DFT results

crystal & space group & system & theory & remark & cleavage energy Ecl [J/m^2] \\
\hline
tetradymite-type Sb2SeTe2 & R-3m & 2D form, 1 layer & PBE+D3(BJ) & - & 0.46 \\
BiSbSnTe4 & P21/m & 2D form, 1 layer & LDA & - & 0.28 \\
GaS & R-3m & sheet, 1 layer & rev-vdW-DF2 & - & 0.26 \\
GaInSe2 & R3m & 2D form, 1 layer & PBE+D3(BJ) & - & 0.32 \\
1T-PtSe2 & P-3m1 & sheet, 2 layers & PBE & doubtful: it includes the strain energy of another functional's geometry & -0.17 \\
Br6GeMg & R3 & 2D form, 2 layers & SevenNet-0+D3(BJ) (machine-learned potential) & - & 0.15 \\
beta-GaSe & - & 2D form, 1 layer & PET-OMAD-S+D3(BJ) (machine-learned potential) & - & 0.48 \\
SSe3Sn2 & P21/m & 2D form, 2 layers & r²SCAN+D3(BJ) & - & 0.31 \\
AuS2Sb & P4mm & 2D form, 3 layers & PBE+D3(BJ) & - & 0.67 \\
Sb2Te3 & Pnma & 2D form, 2 layers & PET-OMAD-S+D3(BJ) (machine-learned potential) & - & 0.84 \\
InTe & P-6m2 & 2D form, 1 layer & MACE-MPA-0+D3(BJ) (machine-learned potential) & - & 0.29 \\
Janus SSeSn & P3m1 & 2D form, 4 layers & PBE+D3(BJ) & - & 0.38 \\
VOCl & Pmmn & sheet, 1 layer & PBE+D3(BJ) & - & 0.26 \\
Cl6Mg2Zn & C2/m & 2D form, 1 layer & PBE+D3 & - & 0.22 \\
HfS4Sn & C2/m & 2D form, 1 layer & PBE+D3(BJ) & - & 0.34 \\
HfSSe & P2/m & 2D form, 2 layers & PBE+D3(BJ) & - & 0.42 \\
MoS5SeW2 & Cm & 2D form, 2 layers & PBE+D3(BJ) & - & 0.57 \\
MoSSe & C2/m & 2D form, 2 layers & r²SCAN+D3(BJ) & - & 0.45 \\
HfTe2 & P-3m1 & 2D form, 2 layers & PBE+D3(BJ) & - & 0.54 \\
Mo2S6W & Cm & 2D form, 1 layer & CHGNet 0.3.0+D3(BJ) (machine-learned potential) & - & 0.47 \\
Sb2Se3 & Pnma & 2D form, 1 layer & BLYP+D3 & - & 0.53 \\
Al2SeTe & R3m & 2D form, 1 layer & LDA & - & 0.15 \\
BiS3Sb & C2/m & 2D form, 2 layers & LDA & - & 0.38 \\
MoSe4W & Pmmn & 2D form, 2 layers & rev-vdW-DF2 & - & 0.37 \\